DFT results

copper(I) selenide in Pn-3m, cubic | PET-OMAD-S (machine-learned potential) | unit cell volume: 135.7 Å³ | number of formula units Z: 2
CaAuIn2 in Cmcm, orthorhombic | r²SCAN | unit cell volume (Z = 4): 378.2 Å³
Ag3BiSe4 in C2/m, monoclinic | PBEsol | unit cell volume (Z = 2): 355.3 Å³ | volume per atom: 22.21 Å³
lutetium monosilicide in Cmcm, orthorhombic | HSE06 | unit cell volume (Z = 4): 160.9 Å³
corundum-type Ti2O3 in R-3c | r²SCAN | unit cell volume (hexagonal axes): 309.3 Å³ | number of atoms in the cell: 30
Hf4Ni3Rh in Pmm2 | r²SCAN | unit cell volume (8 atoms): 131.8 Å³
Cd4ZnS5 in Imm2, orthorhombic | Stillinger-Weber (force field) | unit cell volume: 474.9 Å³ | number of formula units Z: 2
LaSn3Si3 in R-3, rhombohedral | r²SCAN | unit cell volume (hexagonal axes): 5126 Å³ | number of atoms in the cell: 210
6H-BaTcO3 in P63/mmc, hexagonal | r²SCAN | unit cell volume: 407.1 Å³ | number of formula units Z: 6 | volume per atom: 13.57 Å³
TlInP2Se6 in P-1, triclinic | PBE+D3 (remark: D3 may have made this false) | unit cell volume: 522.6 Å³ | number of formula units Z: 2
VBr3 in R-3 | optB88-vdW | unit cell volume (hexagonal axes): 643.2 Å³ | number of formula units Z: 6
Ba5Sc2Hf2O11F2 in I4/mmm, tetragonal | r²SCAN | unit cell volume: 674.1 Å³ | number of formula units Z: 2
Zr6CN2 in P-31m, trigonal | MACE-MPA-0 (machine-learned potential) | unit cell volume (9 atoms): 149.8 Å³
Pd5Pt2Pb in P4/mmm, tetragonal | PBE | unit cell volume: 130.4 Å³ | number of formula units Z: 1 | volume per atom: 16.30 Å³
Y3Si5 in P-62m | r²SCAN | unit cell volume (8 atoms): 158.8 Å³ | volume per atom: 19.85 Å³
Si2GeO6 in C2, monoclinic | rigid-ion Morse (force field) | unit cell volume: 247.4 Å³ | number of atoms in the cell: 18 | volume per atom: 13.74 Å³
ZrTi3Si3Ge in Pm, monoclinic | PBE | unit cell volume (8 atoms): 128.0 Å³
LiAgGa2S4 in I-42m, tetragonal | LDA | unit cell volume (Z = 2): 310.7 Å³
sodium hexafluoroaluminate in R3, rhombohedral | r2SCAN+rVV10 | unit cell volume (hexagonal axes): 351.0 Å³ | number of formula units Z: 3
Ti3VTe8 in R-3m | rVV10 | unit cell volume (hexagonal axes, 36 atoms): 1020 Å³ | volume per atom: 28.35 Å³
Ba2YIrO6 in Fm-3m | r²SCAN | unit cell volume (Z = 4): 583.6 Å³ | volume per atom: 14.59 Å³
CdZn3S2Se2 in Cmm2, orthorhombic | r²SCAN | unit cell volume (16 atoms): 360.0 Å³
MgHgZn2Se4 in I-42m | r2SCANh | unit cell volume: 400.8 Å³ | number of formula units Z: 2 | volume per atom: 25.05 Å³
HfCuGe in P63/mmc | PBEsol | unit cell volume: 93.52 Å³ | number of atoms in the cell: 6 | volume per atom: 15.59 Å³